First-principles data

When Cs2Mn3Te4 (Ibam) is calculated with r2SCAN meta-GGA, the magnetic moment is 0.0 μ_B/atom.